We ran MACE-MPA-0 (machine-learned potential) on cesium sodium chromium fluoride (Cs2NaCrF6) (space group Fm-3m) and found that its unit cell volume (Z = 4) is 706.7 Å³ and its volume per atom is 17.67 Å³.
When lithium hafnium vanadium nitride (Li2HfV6N9) (space group P6_322) is calculated with r2SCAN, the unit cell volume is 630.0 Å³ and the number of atoms in the cell is 72.
We ran SevenNet-l3i5 (machine-learned potential) on bismuth aluminum oxide (Bi3AlO6) (space group R3) and found that its unit cell volume (hexagonal axes) is 434.6 Å³ and its number of formula units Z is 3.
When sodium barium manganese hydride (NaBa2MnH6) (space group Fm-3m) is calculated with r2SCAN, the unit cell volume is 568.8 Å³, the number of formula units Z is 4 and the volume per atom is 14.22 Å³.
When rubidium zinc oxide (Rb2Zn3O4) (space group C2/c) is calculated with r2SCAN, the unit cell volume is 556.9 Å³, the number of formula units Z is 4 and the volume per atom is 15.47 Å³.
When schafarzikite (FeSb2O4) is calculated with r2SCAN+rVV10, the unit cell volume (Z = 4) is 430.4 Å³ and the volume per atom is 15.37 Å³.
We ran MACE-MPA-0 (machine-learned potential) on Fe4Co3NiPt4 intermetallic (space group Imm2) and found that its unit cell volume is 313.8 Å³ and its number of formula units Z is 2.
We ran PBEsol on scandium aluminum carbide (Sc3AlC) (space group P6_3/mmc) and found that its unit cell volume is 180.5 Å³, its number of formula units Z is 2 and its volume per atom is 18.05 Å³.